Computed values

| Crystal | Symmetry | Theory | Result |
|---|---|---|---|
| KBr₄ | P1̄, #2 | r²SCAN+rVV10 | unit cell volume (10 atoms) 333.7 Å³ |
| LaTiNbO6 | C2 | DFT-r2SCAN | conventional cell volume (36 atoms) 473.4 Å³; volume per atom 13.15 Å³ |
| Ho5In3 | I4/mcm | DFT-PBEsol | cell volume V 872.0 Å³; number of atoms in the cell 32 |
| Ag₂Pb₂S₃ | I2₁3, #199 | r²SCAN+rVV10 | volume of the conventional unit cell 629.4 Å³; number of atoms in the cell 28; volume per atom 22.48 Å³ |
| SrMgPF | P4/nmm, #129 | DFT-PBEsol | unit cell volume (8 atoms) 155.2 Å³ |
| Ba₈Zr₇TiO₂₄ | Pm3̄m, #221 | r²SCAN0 | unit cell volume 574.8 Å³; number of formula units Z 1; volume per atom 14.37 Å³ |
| ZrWO₅ | I4mm, #107 | DFT-PBE | unit cell volume 278.9 Å³; number of atoms in the cell 14 |
| cubic sodium perchlorate | F4̄3m, #216 | DFT-r2SCAN | cell volume V 387.8 Å³; number of atoms in the cell 24 |
| Al₄PN₃ | P4̄3m, #215 | LAK | cell volume (Z = 1) 101.6 Å³ |
| zinc selenogallate | P4̄2m, #111 | DFT-r2SCAN | unit cell volume 168.0 Å³; number of formula units Z 1; volume per atom 24.00 Å³ |
| HfNbCr₂Al₂C₂ | P3m1, #156 | DFT (LDA) | cell volume (8 atoms) 101.8 Å³ |
| Mg₃Ag₄In | R3̄m, #166 | DFT-r2SCAN | unit cell volume (hexagonal axes) 441.1 Å³; number of formula units Z 3 |
| B₆N₅Sb | Cm, #8 | DFT (LDA) | conventional cell volume (Z = 2) 291.1 Å³ |
| CuCdVO4 | Cmcm | DFT-r2SCAN | unit cell volume (Z = 4) 349.4 Å³ |
| Cu₄CrFeSi₂Se₈ | Amm2, #38 | DFT-r2SCAN | unit cell volume (32 atoms) 681.2 Å³ |
| Na₂CuAs | Cmcm, #63 | DFT-r2SCAN | volume of the conventional unit cell (Z = 4) 331.2 Å³ |